Crystal & Symmetry & Method & Result & experimental value \\
\hline
AlV & No. 51 & DFT (r2SCAN) & energy above hull 79 meV/atom; cohesive energy 4.40 eV/atom; states at Fermi level 0.61 per eV per atom; unenhanced Sommerfeld coefficient 2.86 mJ/(mol K²); density 4.51 g/cm³ & - \\
V2S3 & C2/c & DFT (r2SCAN) & energy above hull 28 meV/atom; cohesive energy 4.85 eV/atom; states at Fermi level 0.39 per eV per atom; unenhanced Sommerfeld coefficient 4.55 mJ/(mol K²); density 3.83 g/cm³ & V2S3 (phase not stated): density = 4.72 g/cm³ (294 K) \\
Au$_{2}$SrSi$_{2}$ & No. 139 & DFT (r2SCAN) & energy above hull 108 meV/atom; cohesive energy 4.02 eV/atom; states at Fermi level 0.41 per eV per atom; unenhanced Sommerfeld coefficient 4.85 mJ/(mol K²); density 8.65 g/cm³; formation energy with spin-orbit coupling -0.454 eV/atom & - \\
RhNiSrBa & No. 160 & r2SCAN+rVV10 & energy above hull 7 meV/atom; cohesive energy 3.87 eV/atom; states at Fermi level 0.59 per eV per atom; unenhanced Sommerfeld coefficient 5.52 mJ/(mol K²); density 5.10 g/cm³ & - \\
Pd$_{6}$MnMg & No. 107 & DFT (r2SCAN) & energy above hull 2 meV/atom; cohesive energy 4.11 eV/atom; states at Fermi level 0.79 per eV per atom; unenhanced Sommerfeld coefficient 14.96 mJ/(mol K²); density 9.90 g/cm³ & - \\
Tl3CeMn2Se6 & C2/m & r2SCAN+rVV10 & energy above hull 29 meV/atom; cohesive energy 3.82 eV/atom; states at Fermi level 0.45 per eV per atom; unenhanced Sommerfeld coefficient 12.7 mJ/(mol K²); density 7.19 g/cm³; formation energy with spin-orbit coupling -0.915 eV/atom & - \\
Al$_{4}$CuPd$_{3}$ & No. 123 & DFT (r2SCAN) & energy above hull 27 meV/atom; cohesive energy 4.55 eV/atom; states at Fermi level 0.26 per eV per atom; unenhanced Sommerfeld coefficient 4.96 mJ/(mol K²); density 7.33 g/cm³ & - \\
ZnCuCa$_{2}$ & No. 123 & DFT (r2SCAN) & energy above hull 81 meV/atom; cohesive energy 2.48 eV/atom; states at Fermi level 0.74 per eV per atom; unenhanced Sommerfeld coefficient 7.00 mJ/(mol K²); density 3.74 g/cm³ & - \\
Al$_{2}$PtLa & No. 63 & DFT (r2SCAN) & energy above hull 0.0 meV/atom; cohesive energy 5.22 eV/atom; states at Fermi level 0.41 per eV per atom; unenhanced Sommerfeld coefficient 3.84 mJ/(mol K²); density 7.53 g/cm³; formation energy with spin-orbit coupling -1.018 eV/atom & - \\
AuPdV & No. 15 & DFT (r2SCAN) & energy above hull 57 meV/atom; cohesive energy 4.26 eV/atom; states at Fermi level 0.53 per eV per atom; unenhanced Sommerfeld coefficient 3.75 mJ/(mol K²); density 12.61 g/cm³; formation energy with spin-orbit coupling -0.217 eV/atom & - \\
Ti3NiIr2Ga2Al & Amm2 & DFT (r2SCAN) & energy above hull 5 meV/atom; cohesive energy 5.52 eV/atom; states at Fermi level 0.17 per eV per atom; unenhanced Sommerfeld coefficient 3.69 mJ/(mol K²); density 9.53 g/cm³; formation energy with spin-orbit coupling -0.822 eV/atom & - \\
In$_{3}$Au$_{4}$AgBa$_{2}$ & No. 115 & DFT (r2SCAN) & energy above hull 35 meV/atom; cohesive energy 3.36 eV/atom; states at Fermi level 0.50 per eV per atom; unenhanced Sommerfeld coefficient 11.9 mJ/(mol K²); density 9.65 g/cm³; formation energy with spin-orbit coupling -0.586 eV/atom & - \\
PtSrBaO$_{4}$ & No. 107 & DFT (r2SCAN) & energy above hull 73 meV/atom; cohesive energy 5.03 eV/atom; states at Fermi level 0.10 per eV per atom; unenhanced Sommerfeld coefficient 1.61 mJ/(mol K²); density 7.77 g/cm³; formation energy with spin-orbit coupling -2.061 eV/atom & - \\
AlCuZr$_{4}$ & No. 124 & DFT (r2SCAN) & energy above hull 51 meV/atom; cohesive energy 5.26 eV/atom; states at Fermi level 1.26 per eV per atom; unenhanced Sommerfeld coefficient 17.82 mJ/(mol K²); density 6.29 g/cm³ & - \\
Zr$_{2}$ScSr$_{3}$As$_{6}$ & No. 12 & r2SCAN+rVV10 & energy above hull 32 meV/atom; cohesive energy 4.75 eV/atom; states at Fermi level 0.23 per eV per atom; unenhanced Sommerfeld coefficient 6.6 mJ/(mol K²); density 5.23 g/cm³ & - \\
Co$_{6}$MgAs$_{3}$P & No. 187 & DFT (r2SCAN) & energy above hull 42 meV/atom; cohesive energy 4.11 eV/atom; states at Fermi level 0.31 per eV per atom; unenhanced Sommerfeld coefficient 8.1 mJ/(mol K²); density 7.76 g/cm³ & - \\